Calculated properties

compound & space group & method & result \\
\hline
Ba$_4$PHS$_2$ & Imma & r2SCAN+rVV10 & unit cell volume 1036 Å³; number of atoms in the cell 32; volume per atom 32.39 Å³ \\
Ag$_2$Li$_3$H$_3$ & I4/mmm & vdW-DF3-opt2 & unit cell volume 167.2 Å³; number of formula units Z 2; volume per atom 10.45 Å³ \\
Bi$_2$Tl$_2$Te$_3$Se & Cm & DFT (PBE) & cell volume (16 atoms) 555.3 Å³ \\
Sc3B5As8 & Pm & DFT (PBEsol) & unit cell volume (16 atoms) 262.1 Å³ \\
Mg$_4$Y$_2$C$_3$Se & P$\bar{3}$m1 & r2SCAN meta-GGA & unit cell volume 160.4 Å³; number of formula units Z 1 \\
W$_3$BC$_3$ & Imm2 & DFT (PBEsol) & volume of the conventional unit cell (14 atoms) 138.1 Å³; volume per atom 9.864 Å³ \\
In$_2$Ca$_4$O & I4$_1$/amd & MACE-MPA-0 (machine-learned potential) & unit cell volume 693.8 Å³; number of formula units Z 4; volume per atom 24.78 Å³ \\
B$_4$P$_2$AsSb & R3m & r2SCAN meta-GGA & unit cell volume (hexagonal axes) 329.3 Å³; number of formula units Z 3 \\
Sn$_2$HfPb$_3$O$_9$ & Cmmm & SevenNet-0 (machine-learned potential) & volume of the conventional unit cell 425.3 Å³; number of atoms in the cell 30 \\
BrCl$_2$RbSr & P4/mbm & DFT (PBEsol) & unit-cell volume (Z = 2) 343.9 Å³; volume per atom 34.39 Å³ \\
Ni$_3$Co$_5$Fe$_8$ & P2/m & DFT (PBE) & cell volume (Z = 1) 183.7 Å³ \\
K2PdC2 & P-3m1 & r2SCAN meta-GGA & unit-cell volume 118.8 Å³; number of atoms in the cell 5 \\
CuSbTe & Pnma & r2SCAN meta-GGA & cell volume (Z = 4) 341.4 Å³; volume per atom 28.45 Å³ \\
α-GeTe & R3m & r2SCAN meta-GGA & unit cell volume (hexagonal axes) 167.7 Å³; number of atoms in the cell 6 \\
Au$_3$Mg$_2$Ba & P4/mmm & mBEEF & cell volume (Z = 1) 127.0 Å³ \\
Ga$_2$V$_5$C$_3$ & R$\bar{3}$m & DFT (PBEsol) & conventional cell volume (hexagonal axes) 330.5 Å³; number of formula units Z 3 \\